According to evGW0 from r2SCAN, K$_{6}$CdF$_{8}$ [Fm$\bar{3}$m] has a least direct gap by evGW0 of 9.56 eV.